First-principles data

HSE06+D3(BJ) run on rhombohedral HfZrVSe6 (#146) (remark: another spin order may be lower) finished: magnetic moment = 1.00 μB/formula unit